DFT results

According to DFT-r2SCAN, Dy$_2$Pd$_2$In (space group P4/mbm) has a superconducting gap parameter Δ without local 4f moments of 0.020 meV, a London penetration length excluding 4f moments of 62 nm, a coherence length in the absence of 4f local moments of 3900 nm, a Sommerfeld constant γ including the electron-phonon factor (1 + λ) of 7.7 mJ/(K² mol of formula units), a sum of the spin-up and spin-down DOS at the Fermi energy of 0.47 per eV per atom and a ħΩ_p of 3.8 eV.